Calculated properties

| Crystal | Symmetry | Theory | Remark | Result |
|---|---|---|---|---|
| Pt3Tl2Sb | P-6m2 | r2SCAN+rVV10 | - | unit cell volume (Z = 1) 128.3 Å³ |
| Hg2Pb2SSe3 | R3m | PBEsol | - | unit cell volume (hexagonal axes) 768.8 Å³; number of formula units Z 3 |
| α-tin | - | LDA | - | unit cell volume (8 atoms) 263.6 Å³ |
| Nb3Ta2HfN6 | Pm | r²SCAN | - | unit cell volume (Z = 1) 129.4 Å³ |
| PtLaP | P6_3/mmc | r2SCAN+SOC | - | unit cell volume 127.1 Å³; number of atoms in the cell 6 |
| AlNiCu2 | Pmm2 | LDA | - | unit cell volume (4 atoms) 45.15 Å³ |
| Sc4TlS6 | Cmcm | r2SCAN+rVV10 | - | unit cell volume 912.6 Å³; number of formula units Z 4; volume per atom 20.74 Å³ |
| NiAuBaAs2 | I-4m2 | AM05 | - | unit cell volume 208.3 Å³; number of formula units Z 2; volume per atom 20.83 Å³ |
| Ge2As2S | Cc | r2SCAN+rVV10 | - | unit cell volume 467.0 Å³; number of atoms in the cell 20 |
| Si2GeSn | R3m | PBEsol | - | unit cell volume (hexagonal axes) 288.4 Å³; number of formula units Z 3; volume per atom 24.03 Å³ |
| nickel phosphorus triselenide | R3 | rev-vdW-DF2 | - | unit cell volume (hexagonal axes) 627.3 Å³; number of atoms in the cell 30 |
| Ru3Sc5 | P6_3/mcm | PBEsol | - | unit cell volume (16 atoms) 292.5 Å³; volume per atom 18.28 Å³ |
| AgAu5 | P2/m | HSE06 | - | unit cell volume (Z = 1) 105.4 Å³ |
| MoTiS4 | P-6m2 | GFN1-xTB (tight binding) | doubtful: it relaxed to a cell whose proportions differ from the given one's by over 8% | unit cell volume 105.7 Å³; number of formula units Z 1 |
| antifluorite magnesium germanide | Fm-3m | LDA | - | unit cell volume (Z = 4) 248.3 Å³ |
| SnMg2GeP4 | I-4 | r²SCAN | - | unit cell volume 375.2 Å³; number of formula units Z 2 |
| Fe3CoGa | Cm | r2SCAN+rVV10 | - | unit cell volume 236.4 Å³; number of formula units Z 4 |
| Ir12Sr4NaB12 | F222 | r²SCAN | - | unit cell volume 1785 Å³; number of atoms in the cell 116 |
| Cd4Hg2S3Se3 | P3m1 | SevenNet-0 (machine-learned potential) | - | unit cell volume (Z = 1) 340.8 Å³; volume per atom 28.40 Å³ |
| ScIrZn | Cmcm | r²SCAN | - | unit cell volume 200.5 Å³; number of formula units Z 4 |
| anti-K2NiF4-type Ca4Sb2O | - | BEEF-vdW | - | unit cell volume 368.2 Å³; number of formula units Z 2; volume per atom 26.30 Å³ |
| NiPtFeMn | Pmmm | MACE-MPA-0 (machine-learned potential) | - | unit cell volume 52.45 Å³; number of formula units Z 1 |
| GaSbTe3 | P21/m | MACE-MPA-0 (machine-learned potential) | - | unit cell volume (Z = 2) 327.9 Å³ |
| Be2Cd4SeTe5 | P3m1 | r²SCAN | - | unit cell volume 358.0 Å³; number of formula units Z 1 |